[r2SCAN meta-GGA] orthorhombic Na3BAs2 (Ibam, No. 72): conventional cell volume = 616.1 Å³, number of formula units Z = 4, volume per atom = 25.67 Å³